Calculated properties

compound  space group  case  functional  remark  formation energy [eV/atom]
NaPr2RuO6  P21/c  -  DFT-r2SCAN  -  -2.57
C5H4Br13Cu5N  P-1  -  r2SCAN+rVV10  -  -0.25
monoclinic MnZrSe3  P21/m  -  r2SCAN+rVV10  -  -1.26
tetragonal CsCd4P3  P4/mmm  -  r2SCAN+rVV10  -  -0.29
NiGaO3  R3  -  r2SCAN+U  -  -1.49
monoclinic SrBiO3  P21/c  -  DFT-r2SCAN  -  -2.00
orthorhombic La5Pt2Au2  Cmce  -  DFT-r2SCAN  -  -0.95
orthorhombic HfSn2GeO8  Cmmm  -  DFT-PBEsol  -  -2.13
tetragonal Sc5SiTe4  I4/m  -  r2SCAN+D3(BJ)-ATM  doubtful: it includes the strain energy of another functional's geometry  -1.28
ZrRuF8  P-1  no spin  r2SCAN+rVV10  -  -2.90
tetragonal CoPt5Bi  P4/mmm  -  DFT-r2SCAN  -  -0.09
trigonal PbBeZn2Se4  P3m1  -  WC  doubtful: it includes the strain energy of another functional's geometry  -0.52